Computed values

crystal  space group  case  method  adsorption energy of whole NH3 in r2SCAN [eV]
Ba2In7Ge  P-4m2  (112) slab  r²SCAN  -0.71